When CoCu6O8Cl (No. 225) is calculated with r²SCAN+U, the unit cell volume is 725.1 Å³ and the number of formula units Z is 4.
When BaCu2ThTe4 (C2/m) is calculated with HSEsol, the unit cell volume (Z = 2) is 527.2 Å³.
We ran GFN1-xTB (tight binding) on SnSi7 (No. 215) and found that its unit cell volume is 183.7 Å³ and its number of formula units Z is 1.
When BiGaNi2 (No. 129) is calculated with r2SCAN meta-GGA, the unit cell volume (8 atoms) is 137.7 Å³ and the volume per atom is 17.21 Å³.
When Ca5MgSe (R3m) is calculated with r2SCAN meta-GGA, the unit cell volume (hexagonal axes) is 769.2 Å³ and the number of atoms in the cell is 21.
We ran r²SCAN+D4 on WMoO6 (Pm) and found that its unit cell volume is 100.0 Å³, its number of formula units Z is 1 and its volume per atom is 12.50 Å³.
We ran r2SCAN meta-GGA on ReTa3Sb12O32 (No. 1) and found that its unit cell volume is 637.9 Å³ and its number of formula units Z is 1.
When Ba4LiB3N6 (No. 229) is calculated with PET-OMAD-S (machine-learned potential), the unit cell volume (Z = 2) is 473.7 Å³ and the volume per atom is 16.92 Å³.
We ran rVV10 on SnCu7 (No. 225) and found that its unit cell volume (Z = 4) is 434.4 Å³ and its volume per atom is 13.57 Å³.
We ran r2SCAN meta-GGA on Y4B3 (No. 25) and found that its unit cell volume (Z = 10) is 1408 Å³.
We ran r2SCAN meta-GGA on Sc4MnRu3 (I4/mmm) and found that its unit cell volume (16 atoms) is 269.9 Å³.
We ran r2SCAN meta-GGA on S (No. 12) and found that its unit cell volume is 118.0 Å³ and its number of atoms in the cell is 6.
We ran r2SCAN meta-GGA on Pd3K4CsF12 (No. 204) and found that its unit cell volume (40 atoms) is 742.4 Å³.
We ran GGA-PBEsol on Tl3La3Se2STe3 (No. 8) and found that its unit cell volume (24 atoms) is 790.3 Å³.
When MoPt2O7 (No. 14) is calculated with GGA-PBEsol, the unit cell volume (40 atoms) is 436.8 Å³.
We ran r²SCAN+rVV10 on Na2KRbSe2 (No. 99) and found that its unit cell volume is 176.4 Å³, its number of formula units Z is 1 and its volume per atom is 29.40 Å³.
When Tm4B3C4 (No. 2) is calculated with r2SCAN meta-GGA, the unit cell volume (11 atoms) is 142.0 Å³.
We ran r2SCAN meta-GGA on GaCuIrMg (No. 216) and found that its unit cell volume (Z = 4) is 224.2 Å³.
We ran r2SCAN meta-GGA on HfHg2 (I4/mmm) and found that its unit cell volume (6 atoms) is 125.9 Å³ and its volume per atom is 20.98 Å³.
When InLaSe2 (No. 38) is calculated with mBEEF, the unit cell volume (8 atoms) is 213.4 Å³.
When FeNa6H8 (No. 225) is calculated with r2SCAN meta-GGA, the unit cell volume is 742.8 Å³, the number of atoms in the cell is 60 and the volume per atom is 12.38 Å³.
We ran HSE06 hybrid DFT on Ir2RuNb (No. 123) and found that its unit cell volume (4 atoms) is 57.91 Å³.
When K2PtTe (Cmcm) is calculated with r2SCAN meta-GGA, the unit cell volume (Z = 4) is 493.4 Å³ and the volume per atom is 30.84 Å³.
We ran GGA-PBEsol on AuBO2 (No. 9) (remark: doubtful: two programs disagree under PBEsol) and found that its unit cell volume is 225.1 Å³ and its number of atoms in the cell is 16.
We ran GGA-PBE on GaVNb2 (No. 131) and found that its unit cell volume is 130.6 Å³ and its number of atoms in the cell is 8.
We ran HSE06 hybrid DFT on AlSb (No. 136) and found that its unit cell volume is 247.4 Å³ and its number of formula units Z is 4.
When Ba4SiGeO8 (Pmn21) is calculated with r²SCAN+rVV10, the unit cell volume is 452.9 Å³, the number of formula units Z is 2 and the volume per atom is 16.18 Å³.
When In3P2As (No. 44) is calculated with GGA-PBEsol, the unit cell volume is 315.4 Å³ and the number of formula units Z is 2.
We ran GGA-PBEsol on Zn3ZrSc (No. 63) and found that its unit cell volume is 346.6 Å³ and its number of formula units Z is 4.
When NiCN2 (Cmcm) is calculated with r2SCAN meta-GGA, the unit cell volume is 156.7 Å³ and the number of atoms in the cell is 16.
We ran GGA-PBE on Sr2TiRuO6 (I4/m) and found that its unit cell volume (20 atoms) is 245.1 Å³.
When body-centered cubic Ga (No. 229) is calculated with GGA-PBEsol, the unit cell volume (2 atoms) is 36.04 Å³ and the volume per atom is 18.02 Å³.